DFT results

HSE06 run on SrSiS3 (space group Pm-3m) finished: cell volume (5 atoms) = 99.24 Å³
PBEsol run on ScNi5 (space group P6/mmm, No. 191) finished: unit cell volume (Z = 1) = 73.93 Å³
r2SCAN+rVV10 run on VZn2 (space group Cmmm) finished: unit cell volume = 165.4 Å³, number of atoms in the cell = 12
PBEsol run on ScIn3Ti2Zn2N2 (space group Fmmm) finished: volume of the conventional unit cell (40 atoms) = 667.4 Å³, volume per atom = 16.69 Å³
r2SCAN run on rhombohedral perovskite LaAlO3 finished: conventional cell volume (hexagonal axes) = 327.2 Å³, number of formula units Z = 6
Stillinger-Weber (force field) run on Hg2TeSe (space group P-4m2) finished: volume of the unit cell = 123.4 Å³, number of formula units Z = 1
r2SCAN run on CaNi3Ga2 (space group P6/mmm) finished: unit-cell volume (6 atoms) = 88.74 Å³, volume per atom = 14.79 Å³
PET-OMat-S+D3(BJ) (machine-learned potential) run on W3MoS8 (space group Pmm2, No. 25) finished: cell volume V = 211.2 Å³, number of formula units Z = 1, volume per atom = 17.60 Å³
r2SCAN run on Mo3Rh2Cu3 (space group P-4m2, No. 115) finished: cell volume = 109.7 Å³, number of formula units Z = 1
LDA run on half-Heusler NaCdAs finished: unit-cell volume = 263.7 Å³, number of atoms in the cell = 12
SevenNet-l3i5 (machine-learned potential) run on tetragonal HfO2 finished: volume of the conventional unit cell (6 atoms) = 67.51 Å³
HSE06 run on LiCu2Rh3S6 (space group R-3) finished: cell volume V (hexagonal axes, Z = 3) = 549.6 Å³
PBEsol run on Hf4CN3 (space group R-3m, No. 166) finished: unit cell volume (hexagonal axes, 24 atoms) = 279.1 Å³
PBEsol run on L10 VIr (space group P4/mmm) finished: unit cell volume = 26.92 Å³, number of formula units Z = 1
PBE+U run on Eu2FeB4 (space group Ibam, No. 72) finished: volume of the conventional unit cell (Z = 4) = 502.9 Å³
LDA run on ordered GaAlTe2.5S0.5 (space group Cm, No. 8) (remark: doubtful: this method may have relaxed the cell to another structure than the given one) finished: unit cell volume (20 atoms) = 533.9 Å³
r2SCAN run on LiScS2 (space group R-3m) finished: unit cell volume (hexagonal axes) = 215.5 Å³, number of atoms in the cell = 12
MACE-MPA-0+D3(BJ) (machine-learned potential) run on Y2Sc3AlN6 (space group Cm) finished: volume of the unit cell = 286.5 Å³, number of formula units Z = 2, volume per atom = 11.94 Å³
MS-PBEl run on Pb2Sn2S3Se (space group R3m, No. 160) finished: cell volume V (hexagonal axes) = 641.1 Å³, number of formula units Z = 3, volume per atom = 26.71 Å³
r2SCAN run on HfPt3Zn2 (space group P-3m1, No. 164) finished: volume of the conventional unit cell = 187.4 Å³, number of formula units Z = 2
HSE06 run on Hf2SiGe (space group P4/mmm) finished: conventional cell volume = 77.24 Å³, number of atoms in the cell = 4
PET-OMat-S (machine-learned potential) run on Mn4SSeTe2 (space group R3m) finished: unit-cell volume (hexagonal axes, 24 atoms) = 663.2 Å³
r2SCANh run on FeTe2O5Br (space group P2_1/c, No. 14) finished: unit-cell volume = 1224 Å³, number of formula units Z = 8
PBEsol run on Ta2GaC MAX phase (space group P63/mmc) finished: conventional cell volume (8 atoms) = 111.8 Å³, volume per atom = 13.98 Å³